First-principles data

HSE06 with spin–orbit coupling gives electrons in Rb3PdH5 (P4/mbm) a maximum S²σ/τ at 300 K of 21 ×10¹⁰ W/(m K² s), a maximum S²σ/τ at 600 K of 41 ×10¹⁰ W/(m K² s) and a maximum S²σ/τ at 900 K of 48 ×10¹⁰ W/(m K² s). r2SCAN meta-GGA gives the (0001) surface plane of hexagonal SrGaAl (P-6m2, hexagonal) (terminated by a half layer of Sr, with GaAl beneath) a surface energy σ of 0.96 J/m2. r2SCAN meta-GGA gives SrCoAl6 (P4/mmm) a worst-axis resistivity scaling figure of merit ρ0 × λ of 22.8 ×10⁻¹⁶ Ω m². r2SCAN meta-GGA gives triclinic Na₃Gd(PO₄)₂ (P-1, triclinic) an atomic volume of 12.1 Å3/atom. r2SCAN meta-GGA predicts that orthorhombic La₃Au₉Ga₂ (Immm, orthorhombic) has a dNN(Au–Ga) of 2.64 Å, a smallest gold–gold separation d_min of 2.73 Å and a dNN(La–Au) of 3.25 Å. HSE06+BSE predicts that CsIBr6 (R-3) has a lowest direct exciton binding energy of 1.378 eV and a photon energy of the first optically allowed exciton resonance of 1.934 eV. r2SCAN meta-GGA predicts that MnNiSi (Pnma) has a G-modulus of 88.7 GPa, an E of 224 GPa, a Poisson's ratio ν of 0.26, a theoretical density of 6.56 g/cm³, a modulus of hydrostatic compression of 155 GPa and a universal anisotropy factor AU of 0.61. HSE06 hybrid DFT gives orthorhombic TaNiSe₅ (Cmcm, orthorhombic) a calculated band gap with SOC of 0.00 eV.